DFT results

β-TaNO [P21/c] / DFT-r2SCAN (remark: doubtful) / harmonic mean of the directional hole effective masses 1.235 m_e
B4P2AsSb [Amm2] / GLLB-SC / harmonic mean of the directional hole effective masses 0.259 m_e
cubic CrInCs2Br6 [Fm-3m, No. 225] / DFT (LDA) (remark: not the ground state) / harmonic mean of the directional hole effective masses 0.352 m_e / maximum spin magnetic moment on a single atom 2.741 Bohr magnetons
LiHg2BSe4 [I-4] / DFT-r2SCAN (remark: doubtful) / harmonic mean of the directional hole effective masses 0.346 m_e
orthorhombic SrO3 [Aea2, No. 41] / DFT-r2SCAN / harmonic mean of the directional hole effective masses 2.105 m_e
monoclinic zirconium molybdate [C2/m, No. 12], under uniaxial strain of +1.6% in the [001] direction / TASK / harmonic mean of the directional hole effective masses 2.518 m_e
monoclinic Na2K2CsH5 [C2/m, No. 12] / DFT (LDA) / harmonic mean of the directional hole effective masses 1.381 m_e
monoclinic CaGeCl4 [C2/m, No. 12], at the lattice parameters of CaSnCl4 / rSCAN / harmonic mean of the directional hole effective masses 1.345 m_e
K2NaUCl6 [Fm-3m] / OFR2 (remark: doubtful) / harmonic mean of the directional hole effective masses 8.942 m_e
cubic carbon diselenide [Pa-3, No. 205], external pressure of 2 GPa / rVV10 / harmonic mean of the directional hole effective masses 0.801 m_e
cubic BaKAs [F-43m, No. 216] / DFT-PBEsol (remark: doubtful) / harmonic mean of the directional hole effective masses 1.140 m_e
rhombohedral Hf3SSe5 [R3, No. 146] / rVV10 / harmonic mean of the directional hole effective masses 0.480 m_e
triclinic Mg4Ca2SSe5 [P-1, No. 2] / DFT-PBEsol / harmonic mean of the directional hole effective masses 0.384 m_e / modulus of rigidity (Hill average) 39.03 GPa / Young's modulus (Voigt–Reuss–Hill average) 96.35 GPa / maximum phonon frequency at Γ (simulation cell) 306.7 cm⁻¹ / energy relative to the composition-weighted average of Mg6SSe5 and Ca6SSe5 in their C2/m forms 24.12 meV per atom / Poisson's ratio (Hill) 0.234
trigonal Hf2CN4 [P-3m1, No. 164], +3% (0001) biaxial strain, out-of-plane dimension fixed / DFT (LDA) / harmonic mean of the directional hole effective masses 1.078 m_e / strain energy per atom 24.76 meV per atom / average in-plane normal stress (+ tensile, − compressive) 11.16 GPa
monoclinic Ta4SrBaO12 [P2/m, No. 10] / HISS (remark: doubtful) / harmonic mean of the directional hole effective masses 1.590 m_e
triclinic C4H5NO4Te [P-1, No. 2] / r2SCAN+D3(BJ) (remark: doubtful) / harmonic mean of the directional hole effective masses 5.097 m_e
tetragonal Na2K2PoS [P4/nmm, No. 129] / DFT-PBEsol (remark: doubtful) / harmonic mean of the directional hole effective masses 0.554 m_e
tetragonal Sc2SrS4 [I422, No. 97] / DFT-r2SCAN / harmonic mean of the directional hole effective masses 1.174 m_e
triclinic C6H2B2Cl2S4 [P-1, No. 2], external pressure of 2 GPa / HSE06+D3 (remark: doubtful) / harmonic mean of the directional hole effective masses 2.059 m_e
CO2 [C2/c] / rVV10 (remark: doubtful) / harmonic mean of the directional hole effective masses 2.947 m_e
monoclinic gold(III) chloride [P2_1/c, No. 14], external pressure of 4 GPa / rev-vdW-DF2 (remark: doubtful) / harmonic mean of the directional hole effective masses 1.181 m_e
Cs2PbCl5Br [I4mm] / r2SCAN+D3(BJ) (remark: doubtful) / harmonic mean of the directional hole effective masses 1.456 m_e
monoclinic C6HF5O [Cc, No. 9], under uniaxial strain of -1% in the [100] direction / r2SCAN+D3(BJ) (remark: doubtful) / harmonic mean of the directional hole effective masses 6.827 m_e
rhombohedral BiInK2I6 [R3, No. 146] / mBEEF / harmonic mean of the directional hole effective masses 0.161 m_e
rhombohedral germanium carbide [R3m, No. 160] / GFN1-xTB (tight binding) / harmonic mean of the directional hole effective masses 0.502 m_e
trigonal Gd2CN2O2 [P-3m1, No. 164], +1.5% (0001) biaxial strain, out-of-plane dimension fixed / PBEsol+SOC / harmonic mean of the directional hole effective masses 2.986 m_e / maximum spin magnetic moment on a single atom 6.740 Bohr magnetons / maximum absolute site-resolved orbital moment m_orb 0.016 Bohr magnetons
CsScS2 [R3m] / r2SCAN+rVV10+SOC (remark: doubtful) / harmonic mean of the directional hole effective masses 0.614 m_e
C6H16B2Cl4N2 [P-1] / r2SCAN+D3(BJ) (remark: doubtful) / harmonic mean of the directional hole effective masses 3.109 m_e
orthorhombic TeSe3O8 [Ama2, No. 40] / r2SCAN+D4 (remark: doubtful) / harmonic mean of the directional hole effective masses 1.463 m_e
monoclinic Tl3Y3S3TeSe2 [Cm, No. 8] / DFT-r2SCAN / harmonic mean of the directional hole effective masses 0.348 m_e / maximum phonon frequency at Γ (simulation cell) 242.0 cm⁻¹
Mg3Zn3S2Te2Se2 [Cm] / DFT-r2SCAN (remark: doubtful) / harmonic mean of the directional hole effective masses 0.426 m_e
monoclinic BiVO5 [C2/c, No. 15] / DFT-PBEsol (remark: doubtful) / harmonic mean of the directional hole effective masses 3.238 m_e